Q: What does r²SCAN+rVV10 give for IrSi2 (Fm-3m)?
A: The plasma frequency ωp along a is 6.57 eV, the plasma frequency ωp along b is 6.57 eV, the c-axis plasma frequency is 6.57 eV and the intraband plasma frequency maximised over crystal directions is 6.57 eV.

Task: estimate the r²SCAN+rVV10 result for LuTe (P-6m2).
Answer: plasma frequency ωp along a 2.83 eV, plasma frequency ωp along b 2.83 eV, c-axis plasma frequency 3.21 eV and intraband plasma frequency maximised over crystal directions 3.21 eV

Q: What does r²SCAN give for YTe3Se (P4/nmm)?
A: The plasma frequency ωp along a is 8.52 eV, the plasma frequency ωp along b is 8.52 eV, the c-axis plasma frequency is 0.48 eV and the r2SCAN mean in-plane plasma frequency ωp,∥ is 8.52 eV.